First-principles data

According to r²SCAN, Sc5P4Se in I4/m has a permittivity at 633 nm (ε1) of 9.8 and a permittivity at 633 nm (ε2) of 9.6.
According to r²SCAN, monoclinic ZnTi8C4 in C2/m has a permittivity at 633 nm (ε1) of 3.6 and a permittivity at 633 nm (ε2) of 14.
According to r²SCAN, monoclinic Ga6CuMg2 in C2/m has a permittivity at 633 nm (ε1) of -28 and a permittivity at 633 nm (ε2) of 26.
According to r²SCAN, Ag5Au5Al2 in C2/m has a permittivity at 633 nm (ε1) of -16 and a permittivity at 633 nm (ε2) of 9.1.
At the r²SCAN level, tetragonal GaPdTa in I4mm shows a permittivity at 633 nm (ε1) of 7.1 and a permittivity at 633 nm (ε2) of 19.
According to r²SCAN, rhombohedral Pd3Mg2Si2 in R3m has a permittivity at 633 nm (ε1) of -11 and a permittivity at 633 nm (ε2) of 8.8.
At the r²SCAN level, cubic AlNiPt2 in Fm-3m shows a permittivity at 633 nm (ε1) of 1.6 and a permittivity at 633 nm (ε2) of 11.
At the r²SCAN level, Sr2GaGe in Amm2 shows a permittivity at 633 nm (ε1) of 7.9 and a permittivity at 633 nm (ε2) of 18.